Simulation summary

At the r2SCAN+rVV10 level, cementite-type Cr3C (011) covered by body-centered cubic Li (100) shows a work of separation of 2.57 J/m2, a minimum interfacial distance of 2.03 Å and an interfacial contact potential of -1.70 eV.
At the r2SCAN+rVV10 level, hexagonal TiB2 (10-11) covered by hexagonal TaB2 (10-11) shows a work of separation of 5.54 J/m2, a minimum interfacial distance of 1.76 Å and an interfacial contact potential of -0.15 eV.
At the r2SCAN+rVV10 level, fcc Ni (100) covered by orthorhombic TiSi (110) shows a work of separation of 4.35 J/m2, a minimum interfacial distance of 2.22 Å and an interfacial contact potential of -0.980 eV.
According to r2SCAN+rVV10, cubic LuMg (100) covered by cubic YSe (100) has a work of separation of 1.34 J/m2, a minimum interfacial distance of 2.71 Å and an interfacial contact potential of -0.65 eV.
According to r2SCAN+rVV10, cubic HfPdSn (110) covered by hexagonal Ru (10-10) (remark: this method failed a lab check: work of separation) has a work of separation of 4.24 J/m2.
At the r2SCAN+rVV10 level, hexagonal La10Si8O3 (10-10) covered by body-centered cubic Na (110) shows a work of separation of 0.839 J/m2, a minimum interfacial distance of 3.08 Å and an interfacial contact potential of -0.0957 eV.
According to r2SCAN+rVV10, rhombohedral Bi2Te3 (0001) covered by rhombohedral Bi4Te3 (10-14) has a work of separation of 0.289 J/m2, a minimum interfacial distance of 3.42 Å and an interface dipole barrier of -0.235 eV.
According to r2SCAN+rVV10, P63mc CdBr2(0001) [4H polytype] on P63/mmc BN(0001) has a work of separation of 0.273 J/m2, a minimum interfacial distance of 3.46 Å and an interface dipole barrier of 0.164 eV.
At the r2SCAN+rVV10 level, hexagonal WS2 (0001) covered by cubic NaBr (100) shows a work of separation of 0.226 J/m2, a minimum interfacial distance of 3.38 Å and an interface dipole barrier of 0.0685 eV.
According to r2SCAN+rVV10, Fddd Sc2Te3(001) on F-43m ZnTe(110) has a work of separation of 0.79 J/m2, a minimum interfacial distance of 2.64 Å and an interface dipole barrier of -0.11 eV.
At the r2SCAN+rVV10 level, cubic BaSnO3 (110) covered by orthorhombic Ag2SO4 (011) shows a work of separation of 1.40 J/m2, a minimum interfacial distance of 2.30 Å and an interface dipole barrier of -0.327 eV.
According to r2SCAN+rVV10, tetragonal Ag2BaGeS4 (110) covered by trigonal CaMg2Bi2 (0001) has a work of separation of 1.08 J/m2, a minimum interfacial distance of 2.51 Å and an interface dipole barrier of -0.0865 eV.